First-principles data

Crystal; Symmetry; Method; Conventional cell volume [Å³]; Number of formula units Z
WPtS2Se2; C2/m; r²SCAN+rVV10; 247.4; 2